Computed values

r2SCAN+rVV10 predicts that monoclinic Ra6Po5 (No. 12) (remark: One compound that might be among its lowest competing phases, Ra3Po2 (structure by analogy, space group I-42d, with 40 atoms in its primitive cell), went uncalculated, so the energy above the hull may be too low) has an energy above hull of 52 meV/atom.
r2SCAN+rVV10 gives monoclinic YInSn2Br8 (No. 10) an energy above hull of 66 meV/atom, a cohesive energy of 3.34 eV/atom, a density of 4.27 g/cm³ and a formation energy with spin-orbit coupling of -1.181 eV/atom.
r2SCAN+rVV10 gives monoclinic LiTl5Br6 (No. 12) an energy above hull of 47 meV/atom, a cohesive energy of 2.89 eV/atom, a density of 6.39 g/cm³ and a formation energy with spin-orbit coupling of -0.968 eV/atom.
r2SCAN meta-GGA predicts that orthorhombic MgFeB14 (No. 74) has an energy above hull of 40 meV/atom, a cohesive energy of 5.89 eV/atom and a density of 3.11 g/cm³.